DFT results

Compound, Symmetry, System, Method, Gd IS (vs. SmPd3 source) [mm/s], Gd Mössbauer quadrupole coupling constant e²qQ [mm/s], Electric field gradient Vzz at Gd [×10²¹ V/m²], ηQ(Gd)
GdBi3O4Cl4, Pmm2, 155Gd Mössbauer spectrum, r2SCAN+rVV10, 0.56, 4.06, 9.23, 0.37